| crystal | space group | case | method | refractive index n at 589 nm with electron-hole interaction |
|---|---|---|---|---|
| SiN2 | Pa-3 | -1.2% biaxial strain in the (001) plane | HSE06+BSE | 2.332 |